Simulation summary

Pt5MgSb (P4/mmm)
functional: r²SCAN
zz component of the Mg electric-field-gradient tensor in its principal axis system: -0.16 ×10²¹ V/m²
electric field gradient asymmetry η at the magnesium nucleus: 0.00
magnitude of the Mg quadrupole coupling constant: 0.775 MHz
frequency of the uppermost Mg NQR line: 0.232 MHz
zz component of the Sb electric-field-gradient tensor in its principal axis system: -1.15 ×10²¹ V/m²
electric field gradient asymmetry η at the antimony nucleus: 0.00

Ta3RuS8 (Imm2)
functional: r2SCAN+rVV10
zz component of the Ru electric-field-gradient tensor in its principal axis system: -2.68 ×10²¹ V/m²
electric field gradient asymmetry η at the ruthenium nucleus: 0.56
magnitude of the Ru quadrupole coupling constant: 29.8 MHz
frequency of the uppermost Ru NQR line: 8.48 MHz

Ti6Co5Rh (Immm)
functional: r²SCAN
zz component of the Rh electric-field-gradient tensor in its principal axis system: -1.32 ×10²¹ V/m²
electric field gradient asymmetry η at the rhodium nucleus: 0.40

TiFeCo6 (P4/mmm)
functional: r²SCAN
zz component of the Ti electric-field-gradient tensor in its principal axis system: -0.82 ×10²¹ V/m²
electric field gradient asymmetry η at the titanium nucleus: 0.00
magnitude of the Ti quadrupole coupling constant: 4.92 MHz
frequency of the uppermost Ti NQR line: 1.05 MHz
zz component of the Fe electric-field-gradient tensor in its principal axis system: 0.73 ×10²¹ V/m²
electric field gradient asymmetry η at the iron nucleus: 0.00

Sr2GeSe4 (P2_1/m)
functional: r2SCAN+rVV10
zz component of the Ge electric-field-gradient tensor in its principal axis system: 1.61 ×10²¹ V/m²
electric field gradient asymmetry η at the germanium nucleus: 0.23
magnitude of the Ge quadrupole coupling constant: 7.63 MHz
frequency of the uppermost Ge NQR line: 1.27 MHz

IrAlBiO6 (P-31c)
functional: r²SCAN
zz component of the Bi electric-field-gradient tensor in its principal axis system: -12.7 ×10²¹ V/m²
electric field gradient asymmetry η at the bismuth nucleus: 0.11
magnitude of the Bi quadrupole coupling constant: 129 MHz
frequency of the uppermost Bi NQR line: 21.5 MHz
zz component of the Al electric-field-gradient tensor in its principal axis system: 0.28 ×10²¹ V/m²
electric field gradient asymmetry η at the aluminum nucleus: 0.31

Ag2SrO3 (Pmmn)
functional: r²SCAN
zz component of the Ag electric-field-gradient tensor in its principal axis system: -9.52 ×10²¹ V/m²
electric field gradient asymmetry η at the silver nucleus: 0.62
zz component of the Sr electric-field-gradient tensor in its principal axis system: 3.89 ×10²¹ V/m²
electric field gradient asymmetry η at the strontium nucleus: 0.76
magnitude of the Sr quadrupole coupling constant: 28.7 MHz
frequency of the uppermost Sr NQR line: 4.55 MHz

Al2GaCa8 (C2/m)
functional: r²SCAN
zz component of the Ga electric-field-gradient tensor in its principal axis system: 2.75 ×10²¹ V/m²
magnitude of the Ga quadrupole coupling constant: 11.4 MHz
frequency of the uppermost Ga NQR line: 5.70 MHz
zz component of the Al electric-field-gradient tensor in its principal axis system: -1.30 ×10²¹ V/m²
electric field gradient asymmetry η at the aluminum nucleus: 0.68

AuBaAs2 (Cmcm)
functional: r2SCAN+rVV10
zz component of the Ba electric-field-gradient tensor in its principal axis system: 2.44 ×10²¹ V/m²
electric field gradient asymmetry η at the barium nucleus: 0.25
magnitude of the Ba quadrupole coupling constant: 13.9 MHz
frequency of the uppermost Ba NQR line: 7.02 MHz

CsH3P2O7·H2O (P-1)
functional: r²SCAN
zz component of the Cs electric-field-gradient tensor in its principal axis system: 2.99 ×10²¹ V/m²
electric field gradient asymmetry η at the cesium nucleus: 0.52
magnitude of the Cs quadrupole coupling constant: 0.248 MHz
frequency of the uppermost Cs NQR line: 0.052 MHz

Cd2La3Sb3O14 (R-3m)
functional: r²SCAN
zz component of the La electric-field-gradient tensor in its principal axis system: 12.1 ×10²¹ V/m²
electric field gradient asymmetry η at the lanthanum nucleus: 0.90
magnitude of the La quadrupole coupling constant: 60.5 MHz
frequency of the uppermost La NQR line: 11.8 MHz
zz component of the Sb electric-field-gradient tensor in its principal axis system: -15.0 ×10²¹ V/m²
electric field gradient asymmetry η at the antimony nucleus: 0.04

Sr2Rh5Ga4 (Fmmm)
functional: r²SCAN
zz component of the Sr electric-field-gradient tensor in its principal axis system: -4.87 ×10²¹ V/m²
electric field gradient asymmetry η at the strontium nucleus: 0.92
magnitude of the Sr quadrupole coupling constant: 35.9 MHz
frequency of the uppermost Sr NQR line: 5.55 MHz
zz component of the Ga electric-field-gradient tensor in its principal axis system: -9.61 ×10²¹ V/m²
electric field gradient asymmetry η at the gallium nucleus: 0.74

NpAg2Tl2S4 (C2/m)
functional: r²SCAN
zz component of the Tl electric-field-gradient tensor in its principal axis system: -5.73 ×10²¹ V/m²
electric field gradient asymmetry η at the thallium nucleus: 0.02
zz component of the Ag electric-field-gradient tensor in its principal axis system: 1.54 ×10²¹ V/m²
electric field gradient asymmetry η at the silver nucleus: 0.82

MgN3H13B2 (P2_1/c)
functional: r2SCAN+rVV10
zz component of the Mg electric-field-gradient tensor in its principal axis system: -1.40 ×10²¹ V/m²
electric field gradient asymmetry η at the magnesium nucleus: 0.94
magnitude of the Mg quadrupole coupling constant: 6.76 MHz
frequency of the uppermost Mg NQR line: 1.81 MHz

Al5NiLa (P4/mmm)
functional: r²SCAN
zz component of the La electric-field-gradient tensor in its principal axis system: 3.64 ×10²¹ V/m²
electric field gradient asymmetry η at the lanthanum nucleus: 0.00
magnitude of the La quadrupole coupling constant: 18.1 MHz
frequency of the uppermost La NQR line: 3.89 MHz
zz component of the Ni electric-field-gradient tensor in its principal axis system: -1.51 ×10²¹ V/m²
electric field gradient asymmetry η at the nickel nucleus: 0.00

HfCr2Tl3S6 (C2/m)
functional: r²SCAN
zz component of the Cr electric-field-gradient tensor in its principal axis system: -0.34 ×10²¹ V/m²
electric field gradient asymmetry η at the chromium nucleus: 0.45
magnitude of the Cr quadrupole coupling constant: 1.22 MHz
frequency of the uppermost Cr NQR line: 0.631 MHz
zz component of the Hf electric-field-gradient tensor in its principal axis system: 3.90 ×10²¹ V/m²
electric field gradient asymmetry η at the hafnium nucleus: 0.11